Simulation summary

zinc-blende AlAs (F-43m) by MS2 → unit cell volume 181.8 Å³, number of atoms in the cell 8
Au$_3$Mn (Pmmn) by r²SCAN → unit cell volume (8 atoms) 135.7 Å³
Hf6NiSb2 (P-62m) by HSE → unit cell volume (9 atoms) 184.9 Å³
yttrium monoaluminate (YAlO$_3$) (Pmc2$_1$) by GGA-PBEsol → unit cell volume 108.5 Å³, number of atoms in the cell 10, volume per atom 10.85 Å³
K$_3$SbSe$_3$ (R3m) by GGA-PBEsol → unit cell volume (hexagonal axes, Z = 3) 678.2 Å³
Rb$_3$ClI$_2$ (P-3m1) by r²SCAN+D4 → unit cell volume 268.1 Å³, number of atoms in the cell 6, volume per atom 44.69 Å³
potassium sulfhydrate (KHS) (R3m) by r²SCAN → unit cell volume (hexagonal axes) 207.7 Å³, number of formula units Z 3
Al$_3$Ga$_4$As$_6$Sb (I-4m2) by MACE-MPA-0 (machine-learned potential) → unit cell volume (28 atoms) 682.8 Å³, volume per atom 24.39 Å³
GST-124 (GeSb$_2$Te$_4$) (R-3m) by GGA-PBEsol → unit cell volume (hexagonal axes, Z = 3) 605.7 Å³, volume per atom 28.84 Å³
cubic dilithium sulfide by r²SCAN+rVV10 → unit cell volume 182.6 Å³, number of formula units Z 4
V$_2$Nb$_3$Te$_4$ (Cm) by r²SCAN → unit cell volume 384.8 Å³, number of formula units Z 2
NiCoW$_8$Si$_2$ (P422) by GGA-PBEsol → unit cell volume (12 atoms) 168.6 Å³
Zr$_2$HfS$_4$Se$_2$ (Cm) by vdW-DF3-opt1 → unit cell volume 411.7 Å³, number of formula units Z 2
MoZrSi$_4$ (P2) by MACE-MPA-0 (machine-learned potential) → unit cell volume 269.6 Å³, number of atoms in the cell 18
simple hexagonal germanium by rSCAN → unit cell volume 18.56 Å³, number of atoms in the cell 1
RhNb (P2/m) by GGA-PBEsol → unit cell volume (6 atoms) 92.18 Å³
cadmium(II) selenide (CdSe) (R3m) by r²SCAN+rVV10 → unit cell volume (hexagonal axes, 18 atoms) 511.2 Å³, volume per atom 28.40 Å³
Al$_3$Pt$_2$La (C2/m) by DFT-LDA → unit cell volume 654.1 Å³, number of formula units Z 6
SnGeS$_2$ (Cm) by GGA-PBEsol → unit cell volume 171.7 Å³, number of atoms in the cell 8, volume per atom 21.47 Å³
Cu$_3$Ni (Pm-3m) by GGA-PBE → unit cell volume 46.64 Å³, number of atoms in the cell 4
caustic soda (NaOH) (P2$_1$) by r²SCAN → unit cell volume 59.04 Å³, number of atoms in the cell 6, volume per atom 9.840 Å³
Al$_2$CuTa$_3$ (P2/m) by PET-OMat-S (machine-learned potential) → unit cell volume (Z = 1) 97.46 Å³
Y$_2$CaNaF$_9$ (P6$_3$) by r²SCAN0 → unit cell volume 320.8 Å³, number of formula units Z 2
Eu2GdUO6 (Fm-3m) by r²SCAN+U → unit cell volume (Z = 4) 659.6 Å³